DFT results

Q: What does r²SCAN give for ZrNp2Na3S6 [C2/m, #12]?
A: The electronic density of states N(E_F) with SO coupling is 0.28 per eV per atom.

Task: estimate the r²SCAN result for SnIrNiHf [F-43m, #216].
Answer: electronic density of states N(E_F) with SO coupling 0.64 per eV per atom

Task: estimate the r²SCAN result for Zn8AuZr3 [R3m, #160].
Answer: electronic density of states N(E_F) with SO coupling 0.51 per eV per atom

Task: estimate the r²SCAN result for Au4Mg2LaCa [R-3m, #166].
Answer: electronic density of states N(E_F) with SO coupling 0.46 per eV per atom

Task: estimate the r²SCAN result for Nb3Ta4Hf [P4/mmm, #123].
Answer: electronic density of states N(E_F) with SO coupling 1.36 per eV per atom and cohesive energy per atom with spin-orbit coupling (SOC) 6.84 eV per atom

Q: What does r²SCAN give for Ga2Pt2YCa [P-3m1, #164]?
A: The electronic density of states N(E_F) with SO coupling is 0.50 per eV per atom.

Task: estimate the r²SCAN result for Ir2Hf2Y [I4/mmm, #139].
Answer: electronic density of states N(E_F) with SO coupling 0.77 per eV per atom and cohesive energy per atom with spin-orbit coupling (SOC) 6.68 eV per atom

Q: What does r²SCAN give for CuNiZrTe3 [C2/m]?
A: The electronic density of states N(E_F) with SO coupling is 0.39 per eV per atom.

Task: estimate the r²SCAN result for ZrTiSbP [P-6m2].
Answer: electronic density of states N(E_F) with SO coupling 0.30 per eV per atom

Q: What does r²SCAN give for Co3Te4 [C2/m, #12]?
A: The electronic density of states N(E_F) with SO coupling is 0.34 per eV per atom.

Task: estimate the r²SCAN result for Pt3Zn4 [R-3m].
Answer: electronic density of states N(E_F) with SO coupling 0.34 per eV per atom and cohesive energy per atom with spin-orbit coupling (SOC) 3.54 eV per atom

Q: What does r²SCAN+rVV10 give for Ca7Sb3N2 [I4/mmm, #139]?
A: The electronic density of states N(E_F) with SO coupling is 0.28 per eV per atom.

Task: estimate the r²SCAN result for GaMn3Hf2 [R-3m, #166].
Answer: electronic density of states N(E_F) with SO coupling 0.74 per eV per atom

Task: estimate the r²SCAN result for PtMgSr [P4/nmm, #129].
Answer: electronic density of states N(E_F) with SO coupling 0.32 per eV per atom

Q: What does r²SCAN give for Mg2AuIn8 [P4/mmm]?
A: The electronic density of states N(E_F) with SO coupling is 0.41 per eV per atom.

Q: What does r²SCAN give for GaCuIrCa2 [Imm2, #44]?
A: The electronic density of states N(E_F) with SO coupling is 0.42 per eV per atom.